Ca₂Ni₃O₈ (C2/m, monoclinic) by r2SCAN+U -> cell volume V 287.3 Å³, number of formula units Z 2
SiBr₂Cl (C2/m, monoclinic) by HSE06+D3 -> cell volume V 561.5 Å³, number of atoms in the cell 16
Li₂Co₉In₃C₄ (P6/mmm, hexagonal) by DFT-PBE -> cell volume V 226.1 Å³, number of formula units Z 1
AlAgO₃ (Pm3̄m, cubic) by WC -> cell volume V (5 atoms) 62.12 Å³
CsSb(PO₄)₂ (R3̄, rhombohedral) by DFT (r2SCAN) -> cell volume V (hexagonal axes, 36 atoms) 564.5 Å³
Gd2VO4(AsO4) (I-4m2) by DFT (r2SCAN) -> cell volume V (Z = 2) 327.8 Å³
Mo3GaSi5 (P3221) by DFT (r2SCAN) -> cell volume V 366.9 Å³, number of formula units Z 3
Mg₂Ni₃In (P6₃/mmc, hexagonal) by DFT (r2SCAN) -> cell volume V (Z = 2) 178.9 Å³
zinc-blende BP (F4̄3m, cubic) by DFT-PBE -> cell volume V 94.27 Å³, number of formula units Z 4
MgIn₄GaO₈ (R3m, rhombohedral) by DFT-PBEsol -> cell volume V (hexagonal axes, 42 atoms) 542.5 Å³, volume per atom 12.92 Å³
GaAlTe2 (P-6m2) by r2SCAN+rVV10 -> cell volume V 247.8 Å³, number of formula units Z 2
SrPdP (P-6m2) by DFT-PBEsol -> cell volume V 64.32 Å³, number of atoms in the cell 3, volume per atom 21.44 Å³
Ga₂AlAs₃ (P3m1, trigonal) by PBE+D4 -> cell volume V 136.5 Å³, number of atoms in the cell 6, volume per atom 22.76 Å³
TaNb₃Ni₁₂ (Immm, orthorhombic) by MACE-MPA-0 (machine-learned potential) -> cell volume V 401.3 Å³, number of formula units Z 2, volume per atom 12.54 Å³
LaAu2ZnAl (F222) by r2SCAN+SOC -> cell volume V 416.6 Å³, number of atoms in the cell 20
NdRhCu (Imma, orthorhombic) by DFT (r2SCAN) -> cell volume V 213.8 Å³, number of formula units Z 4